| crystal | space group | theory | result |
|---|---|---|---|
| BaAg2Sn3 | P6/mmm | DFT (PBEsol) | ρλ along the c-axis 13.11 10⁻¹⁶ Ω m²; Poisson's ratio from the Hill-averaged bulk and shear moduli 0.374; longitudinal acoustic velocity (polycrystalline average) 3.169 km s⁻¹; transverse elastic wave velocity in the polycrystal 1.422 km s⁻¹; θD from elastic constants 160.9 K |
| tetragonal RhNiSb | P4/nmm | r2SCAN meta-GGA | ρλ along the c-axis 39.93 10⁻¹⁶ Ω m² |